Simulation summary

Q: What does DFT-LDA give for ordered Hf₀.₅Zr₀.₅GeAs (space group P4mm, no. 99)?
A: The density of states within about 0.2 eV of the Fermi level is 0.356 states/eV per atom.

Q: What does PBEsol+DMFT give for MnAl (space group Pm3̄m, no. 221)?
A: The largest lasting moment of a d shell in the paramagnet is 2.507 μB and the largest instantaneous moment of a d shell is 2.925 μB.

Task: estimate the r²SCAN result for ScCd3 (space group P63/mmc).
Answer: states at the Fermi level 0.56 per eV per atom

Task: estimate the r2SCAN+U result for Ca₃Mn(SO₄)₂(OH)₆·3H₂O (space group P6₃/mmc, no. 194).
Answer: mean spins with what they induce (Mn) 3 μB

Q: What does r²SCAN give for LuB2C2 (space group P4/mbm)?
A: The wavelength (dip in reflectance) is 440 nm and the reflectance (dip in reflectance) is 22 %.

Task: estimate the r²SCAN result for Sr₂Au₂Al₃ (space group C2/m, no. 12).
Answer: colour CIELAB (L*) 78, colour CIELAB (a*) 4, colour CIELAB (b*) 1 and colour CIELAB (C*) 4

Q: What does r2SCAN+rVV10 give for BiCu₂InSe₄ (space group I4̄2m, no. 121)?
A: The nearest neighbours (Cu–Se) is 2.42 Å, the nearest neighbours (In–Se) is 2.61 Å and the nearest neighbours (Bi–Se) is 2.83 Å.

Q: What does r²SCAN give for SrS2O6 (space group R-3m)?
A: The electronic permittivity is 2.70, the lowest optical vibration at Γ is -109 cm⁻¹ and the highest vibration at Γ, with the longitudinal shift is 1332 cm⁻¹.

Task: estimate the r²SCAN result for LiAc₂NpS₆ (space group P2₁/c, no. 14).
Answer: magnetic moment 0.00 μB/atom

Task: estimate the HSE result for BaEuH₂I₂ (space group P4mm, no. 99).
Answer: theoretical band gap 2.85 eV

Q: What does r²SCAN give for CuZn₃ (space group P6₃/mmc, no. 194)?
A: The shear modulus is 56 GPa and the Young's modulus is 144 GPa.

Task: estimate the r²SCAN result for KRuInH₆ (space group P312, no. 149).
Answer: quadrupole coupling size (Ru) 4.34 MHz, highest NQR line (Ru) 1.30 MHz, field gradient Vzz (In) 28.6 ×10²¹ V/m², field gradient's asymmetry (In) 0.00, quadrupole coupling size (In) 534 MHz and highest NQR line (In) 89.0 MHz